Simulation summary

PtHfS$_4$ (P2/m, No. 10); r2SCAN+D3(BJ); hole mass (harmonic mean over directions) 0.665 m_e
InNO$_3$ (R3m, No. 160); LAK; hole mass (harmonic mean over directions) 1.481 m_e
NbAlC$_2$ (P6$_3$mc, No. 186), same cell size and shape as GaNbC$_2$; PBEsol+SOC; hole mass (harmonic mean over directions) 0.793 m_e
Sn$_3$CdO$_4$ (Cm, No. 8); LDA (remark: doubtful); hole mass (harmonic mean over directions) 1.505 m_e
La4Ti3O12 (R-3), -0.75% biaxial strain in the (0001) plane; PBEsol (remark: doubtful); hole mass (harmonic mean over directions) 1.283 m_e
NaSnAs (P63mc); PBEsol (remark: doubtful: the gap is so narrow that the bands may be inverted); hole mass (harmonic mean over directions) 0.345 m_e
Ba$_2$PI (R-3m, No. 166); PBEsol; hole mass (harmonic mean over directions) 1.230 m_e; shear modulus (Hill average) 15.28 GPa; Young's modulus (Hill average) 38.92 GPa; elastic constant C11 51.83 GPa; elastic constant C12 16.74 GPa
Ti$_2$HfZrO$_8$ (P-1, No. 2), under biaxial strain of +2% in the (001) plane; PBE; hole mass (harmonic mean over directions) 4.553 m_e; energy relative to the unstrained cell 8.810 meV/atom; mean in-plane stress, positive in tension 6.119 GPa
smithsonite (zinc(II) carbonate); PBEsol; hole mass (harmonic mean over directions) 1.660 m_e; shear modulus (Hill average) 55.32 GPa; Young's modulus (Hill average) 145.5 GPa; elastic constant C11 258.1 GPa; elastic constant C12 116.7 GPa
half-Heusler NiTiSi; r²SCAN; hole mass (harmonic mean over directions) 1.015 m_e
GaAl2BN4 (I-42m), +0.8% biaxial strain in the (100) plane; LDA; hole mass (harmonic mean over directions) 0.617 m_e
cubic cadmium difluoride, same cell size and shape as CaF$_2$; LDA; hole mass (harmonic mean over directions) 2.795 m_e